With r2SCAN+SOC, we obtain for CsCl-type RhMn (remark: other calculations of this phase find no net moment) a total moment μ_tot of 4.2 μB per formula unit.
Calculations on BaThPd2P2 in P-3m1, No. 164 with r2SCAN yield a total spin moment of 0.00 μB/formula unit.
Calculations on spinel ZnCr2S4 in Fd-3m with HSE06+D3 (remark: D3 may have made this false) yield a magnetic moment of 6.00 μB per formula unit.
With HSE06, we obtain for La4O4Se3 in Amm2 a net magnetic moment of 0.00 μB/formula unit.